Simulation summary

At the DFT-HSE06 level, cubic pyrochlore silver antimonate shows a cell volume of 1091 Å³ and a number of formula units Z of 16.